DFT results

BaMg4 [I4/mmm] / r²SCAN / unit-cell volume (Z = 2) 322.5 Å³
ZrTi2Ni3As [#65] / r²SCAN / unit-cell volume (Z = 4) 408.8 Å³
TiNi4Si5 [#123] / PET-OMat-S (machine-learned potential) / unit cell volume 118.8 Å³ / number of formula units Z 1
MgZn2S2Se [#156] / SevenNet-0 (machine-learned potential) / unit-cell volume (6 atoms) 133.6 Å³ / volume per atom 22.27 Å³
CuAl2-type Cr2B / GGA-PBE / unit cell volume (12 atoms) 112.7 Å³
Hf2TiTaSi4 [#25] / GGA-PBEsol / unit-cell volume (8 atoms) 127.4 Å³ / volume per atom 15.92 Å³
NbNi [#166] / GGA-PBEsol / volume of the unit cell (hexagonal axes, Z = 3) 85.03 Å³
Na2TiS3 [#12] / r²SCAN / unit cell volume (24 atoms) 467.3 Å³